Within LDA, SnCdTe2 (P3m1, trigonal) is found to have a volume of the unit cell (8 atoms) of 271.1 Å³ and a volume per atom of 33.89 Å³.

Within PET-OMAD-S (machine-learned potential), Heusler TiRu2Al is found to have a volume of the unit cell of 218.0 Å³ and a number of formula units Z of 4.

Within PET-MAD-S 1.6 (machine-learned potential), Ni2PtAl3 (P3m1, trigonal) is found to have a unit cell volume (6 atoms) of 80.62 Å³.

Within r²SCAN, NaRh2O4 (Fd-3m, cubic) is found to have a unit cell volume of 676.5 Å³, a number of atoms in the cell of 56 and a volume per atom of 12.08 Å³.

Within GGA-PBEsol, TaP (Fdd2, orthorhombic) is found to have a unit cell volume (Z = 8) of 247.3 Å³ and a volume per atom of 15.46 Å³.

TiPtPd2 (P4/mmm) was studied in PET-OMAD-S (machine-learned potential), where its volume of the conventional unit cell (Z = 1) equals 58.24 Å³.

Within HSE, LiScSi2O6 pyroxene (C2/c, monoclinic) is found to have a unit cell volume of 443.6 Å³ and a number of atoms in the cell of 40.

Rh5Pd (P-3m1, trigonal) was studied in r²SCAN, where its cell volume equals 83.82 Å³ and its number of atoms in the cell equals 6.